Computed values

formula, symmetry, functional, remark, result
Ta₂CrIr, P4/mmm, DFT (LDA), -, volume of the unit cell 58.93 Å³; number of formula units Z 1
ZrCl3, P63/mcm, PBE+D3, -, volume of the conventional unit cell 210.1 Å³; number of formula units Z 2
In2AlClF4, P4/mmm, r2SCAN+rVV10, -, conventional cell volume 134.0 Å³; number of atoms in the cell 8
ordered W₀.₇₅Mo₀.₂₅, P2/m, PET-OMAD-S (machine-learned potential), -, unit-cell volume (4 atoms) 62.47 Å³
V2Mo2O11, R-3m, SevenNet-l3i5+D3(BJ) (machine-learned potential), -, cell volume (hexagonal axes) 649.9 Å³; number of atoms in the cell 45
Sr2Pt6SiAs, R-3m, DFT-r2SCAN, -, "unit cell volume (hexagonal axes, Z = 3) 615.0 Å³"
IrAsI, P3̄m1, r2SCAN+D3, -, conventional cell volume (Z = 2) 143.5 Å³
Ti5Ta, P-62m, EAM (force field), -, unit-cell volume 106.7 Å³; number of formula units Z 1
Sr₂BiTaO₆, Amm2, MACE-MPA-0+D3(BJ) (machine-learned potential), doubtful: it relaxed to a cell whose proportions differ from the given one's by over 8%, unit cell volume 444.3 Å³; number of formula units Z 2; volume per atom 22.21 Å³
Hf₂PbGeO₈, Cmmm, DFT (LDA), -, unit cell volume (Z = 2) 285.1 Å³
Fe₅Co₃, I4/mmm, EAM (force field), -, volume of the unit cell 183.3 Å³; number of formula units Z 2; volume per atom 11.45 Å³
brookite TiO₂, -, MACE-MPA-0 (machine-learned potential), -, unit cell volume (24 atoms) 265.8 Å³